First-principles data

spinel ZnCo2O4, element: Co by PBEsol+U+V (U and V by linear response) → largest moment of an atom by PBEsol+U+V 0.00 μB